Calculated properties

formula & symmetry & case & functional & remark & result & experimental value \\
\hline
TiSSe & R3m & sheet, 3 layers & PBE+D3(BJ) & - & cleavage energy 0.5 J m-2 & - \\
HfSi3O8 & C2/m & on the lattice of GeSi3O8 & WC & - & theoretical minimum direct band gap 3.560 eV & - \\
germanium carbide & R-3m & uniaxially strained by +3% along [1-100] & GFN1-xTB (tight binding) & - & directional harmonic mean hole mass ⟨1/mh*⟩⁻¹ 0.234 mₑ; ΔE vs. the undeformed cell 8.776 meV atom⁻¹; σ_uniaxial (tensile > 0) 7.155 GPa & - \\
SrAu2Si2 & I4/mmm & - & DFT (r2SCAN) & - & density 8.99 g/cm3; total density of states (TDOS) at EF 0.30 per eV per atom & - \\
Ge5B2O7Te6 & P1 & - & DFT (PBE) & - & density 2.67 g/cm3; energy above the convex hull of competing phases 58 meV atom⁻¹; E_coh per atom 4.41 eV per atom & - \\
CsInBiSb & C2/m & temperature: 300, doping: 20 & a constant relaxation time in r2SCAN with spin-orbit coupling & - & S (n-type, 10²⁰ cm⁻³, 300 K, constant τ) -117 μV/K; Seebeck coefficient at room temperature and a hole concentration of 10²⁰ cm⁻³ in the constant relaxation time approximation 105 μV/K & - \\
KCuTe & P6_3/mmc & - & hybrid DFT (HSE06) & - & theoretical bandgap energy 1.7 eV & - \\
TiO2(B) & C2/m & +0.8% biaxial strain in the (001) plane & DFT (PBEsol) & - & average electron effective mass 2.16 mₑ & unstrained TiO2 (anatase, I41/amd): electron mass 1 m_e (smallest effective mass, slightly oxygen-deficient) \\
InAl3P4 & P-4m2 & - & PBEsol+D3 & doubtful: it includes the strain energy of another functional's geometry & heat of formation -0.5 eV per atom & - \\
niobium oxydiiodide & C2 & - & r2SCAN, averaged at 300 K & - & average hole effective mass 2.46 mₑ & - \\
YZrNbN3 & P3m1 & - & r2SCAN+rVV10 & - & heat of formation -1.8 eV per atom & - \\
Sr2CoRuO6 & C2/m & - & r2SCAN+U & - & density 5.98 g/cm3; energy above the convex hull of competing phases -4 meV atom⁻¹ & - \\